{"formula": "AlTi4W5", "sg": "P4/mmm", "xc": "TM", "cell volume (10 atoms) [Å³]": 156.5, "volume per atom [Å³]": 15.65}
{"formula": "HfCrAs", "sg": "P-62m", "xc": "r²SCAN", "unit cell volume [Å³]": 138.2, "number of formula units Z": 3}